Computed values

At the a photovoltaic cell's simulation (drift-diffusion, with HSE06's gap and AMSET on r2SCAN's bands) level, chalcopyrite MgGeAs2 (light: sun, lifetime: 1, gap: HSE06, bands: semilocal) shows a power conversion efficiency (PCE) under sunlight of 18.3 %, an open-circuit photovoltage under sunlight of 0.81 V, a short-circuit current per unit incident power under solar illumination of 286 mA/W and a solar cell fill factor in sunlight of 79 %. At the a photovoltaic cell's simulation (drift-diffusion, with HSE06's gap and AMSET on r2SCAN's bands) level, LiMg3BiTe2 (Pmn21) (light: sun, lifetime: 1, gap: HSE06, bands: semilocal) shows a power conversion efficiency (PCE) under sunlight of 12.3 %, an open-circuit photovoltage under sunlight of 0.56 V, a short-circuit current per unit incident power under solar illumination of 310 mA/W and a solar cell fill factor in sunlight of 70 %.